crystal  space group  theory  remark  result
NH4Zr2(PO4)3  R3c  r2SCAN  -  computed minimum direct energy gap 5.13 eV
NaTl2TmF6  No. 12  HSE06  4f levels left out  computed minimum direct energy gap 5.56 eV; computed electronic band gap Eg with SOC included 5.37 eV; computed Eg^dir (with SOC) 5.37 eV